Simulation summary

| Compound | Symmetry | Method | Result |
|---|---|---|---|
| antifluorite Li<sub>2</sub>S | - | MACE-MPA-0 (machine-learned potential) | unit cell volume 188.1 Å³; number of atoms in the cell 12 |
| hexagonal WMo<sub>3</sub>Te<sub>8</sub> | P-6m2 | rVV10 | unit cell volume 319.1 Å³; number of formula units Z 1 |
| orthorhombic V<sub>3</sub>In<sub>2</sub>Sn<sub>5</sub> | Amm2 | r²SCAN | cell volume 4014 Å³; number of formula units Z 16 |
| monoclinic Ca<sub>3</sub>ScAlSiS<sub>8</sub> | P2<sub>1</sub>/c | r²SCAN | cell volume V (56 atoms) 1270 Å³ |
| monoclinic Mg<sub>4</sub>H<sub>7</sub>F | Cm | HSE | volume of the unit cell 757.9 Å³; number of atoms in the cell 48 |
| alpha-CeC<sub>2</sub> | - | optB86b-vdW | cell volume V (Z = 2) 88.32 Å³; volume per atom 14.72 Å³ |
| FrKCl2 | R-3m | r2SCAN+D3(BJ) | volume of the conventional unit cell (hexagonal axes, 12 atoms) 443.2 Å³ |
| monoclinic Li<sub>2</sub>CdSiS<sub>2</sub>Te<sub>2</sub> | C2 | r²SCAN | cell volume 401.5 Å³; number of formula units Z 2 |